According to r2SCAN, monoclinic Ca3Ag3In [C2/m] has an energy above the convex hull of 53 meV atom⁻¹, a cohesive energy Ec of 2.80 eV/atom, a Fermi-level density of states of 0.57 per eV per atom, a γ_bare of 9.45 mJ/(mol K²) and a density of 5.00 g/cm³.